Computed values

optB86b-vdW run on As3 Ga4 N1 (space group P-43m, no. 215) finished: cell volume (Z = 1) = 158.6 Å³
PBEsol run on MnFe5 intermetallic (space group C2/m, no. 12) finished: cell volume = 129.3 Å³, number of formula units Z = 2